{"compound": "M'-GdTaO₄(010)/rhombohedral MgAl₂Se₄(0001)", "method": "r2SCAN+rVV10 with HSE06 band edges", "remark": "4f levels left out", "valence band offset of GdTaO₄ with respect to MgAl₂Se₄ [eV]": -3.06, "conduction band offset of GdTaO₄ with respect to MgAl₂Se₄ [eV]": 0.58}
{"compound": "barium lanthanum zinc silicide (BaLaZn₂Si₂)", "space_group": "P3̄m1", "method": "r²SCAN", "calculated band gap [eV]": 0.00}
{"compound": "HgPdTeO6", "space_group": "P-31c", "method": "r2SCAN+SOC", "VB spin splitting [meV]": 0.00, "spin-splitting coefficient α_VB [eV Å]": 0.00, "energy separation of the spin-split conduction bands [meV]": 0.00, "conduction-band spin-splitting coefficient α [eV Å]": 0.00}
{"compound": "Hg₃S₂Se", "space_group": "P31m", "method": "GGA-PBEsol", "frequency of the lowest Γ-point optical mode (negative values denote imaginary frequencies) [cm-1]": 22.61, "orientation-averaged phonon thermal conductivity at 300 K [W/mK]": 0.908, "phonon thermal conductivity perpendicular to the c-axis at 300 K [W/mK]": 0.877, "direction-averaged lattice contribution to the thermal conductivity at 300 K with every element isotopically pure [W/mK]": 0.909}
{"compound": "wurtzite GaN", "space_group": "P63mc", "system": "Ca on Ga's site next to Sn on Ga's site", "method": "HSE", "remark": "shallow levels aren't counted", "maximum stable charge [e]": 1, "lowest stable charge state [e]": 0}
{"compound": "yttrium silver tin sulfide (YAgSn₂S₄)", "space_group": "P2/m", "method": "r²SCAN", "m_e*[010] [m₀]": 0.24, "electron effective mass along a direction 17° from [101] [m₀]": 1.2, "electron effective mass along a direction 15° from [101̄] [m₀]": 6.8}
{"compound": "rubidium lanthanum uranium telluride (Rb₂LaUTe₄)", "space_group": "P2/m", "method": "r2SCAN+rVV10", "m_e*[010] [m₀]": 0.46, "m_e* at 8° from a [m₀]": 0.48, "electron effective mass at 8° from the normal to the ab plane [m₀]": 0.77}
{"compound": "PtS2", "space_group": "P63mc", "method": "r2SCAN+rVV10 and r2SCAN", "single-crystal elastic constant C11 [GPa]": 189, "single-crystal elastic constant C12 [GPa]": 64.6, "single-crystal elastic constant C13 [GPa]": 21.9, "single-crystal elastic constant C33 [GPa]": 33.2, "single-crystal elastic constant C44 [GPa]": 14.9}
{"compound": "CeNiSn₂ intermetallic", "space_group": "Cmcm", "method": "r²SCAN", "formation energy [eV atom⁻¹]": -0.63}
{"compound": "FePtNi₂ intermetallic", "space_group": "I4̄m2", "system": "(100) slab, 5.4 Å film", "method": "GGA-PBEsol", "average DOS within approximately ±0.2 eV of the Fermi level [states/eV per atom]": 1.191, "near-E_F spin polarization [%]": -64.46, "highest spin magnetic moment among all atomic sites [μ_B]": 3.165}
{"compound": "chalcopyrite CaGeN₂", "method": "HSE", "calculated direct band gap [eV]": 4.03}
{"compound": "Ba2NiSn3", "space_group": "Fmmm", "method": "r²SCAN", "⟨V_Bader⟩(Ba) [Å3]": 30.2, "⟨V_Bader⟩(Ni) [Å3]": 23.7, "⟨V_Bader⟩(Sn) [Å3]": 36.9}